DFT results

In2Ga3Sn2 (P-1) by r2SCAN → Ga 4p orbital occupancy per atom 2.1, gallium 4p band centre (filled states only, Fermi level at zero) -3.81 eV, Sn 5s orbital occupancy per atom 1.4, tin 5s band centre (filled states only, Fermi level at zero) -6.76 eV, Sn 5p orbital occupancy per atom 2.3, tin 5p band centre (filled states only, Fermi level at zero) -2.95 eV
Ag3SbF8 (C222) by r2SCAN+rVV10 → F 2p orbital occupancy per atom 5.6, F 2p-band center vs. VBM (occupied states) -4.59 eV